Computed values

Crystal	Symmetry	Method	Isochoric heat capacity (50 K) [J/(mol K)]	Isochoric heat capacity (100 K) [J/(mol K)]	Isochoric heat capacity (200 K) [J/(mol K)]	Isochoric heat capacity (298 K) [J/(mol K)]	Isochoric heat capacity (600 K) [J/(mol K)]	Isochoric heat capacity (1000 K) [J/(mol K)]	lab value
monoclinic barium metatitanate (BaTiO3)	C2/c	DFT-r2SCAN	22.0	48.0	81.5	99.0	116.5	121.5	BaTiO3 (P4mm): heat capacity 102.5 J/(mol K) (298 K)
Cd2GeAs4	Pnma	DFT-r2SCAN	65.8	119.0	156.1	165.9	172.2	173.6	-